Crystal	Symmetry	Functional	Heat capacity at constant pressure at 300 K by a learned potential [J/(mol K)]
Li4MoRh6Sb6	Im-3m	a learned potential, quasi-harmonic to first order, at constant pressure, on a structure that the potential relaxed and DFT didn't	403